Computed values

monoclinic SrAs2 (P2_1/m) | HSE06 | formation energy from the elements: -0.82 eV atom⁻¹